formula; space group; case; functional; result
AlNiTi; No. 189; -; DFT-r2SCAN; incompressibility 157 GPa
ZnSnSe2; No. 160; pressurized to 1 GPa; r2SCAN+rVV10; volume per atom 26.2 A^3/atom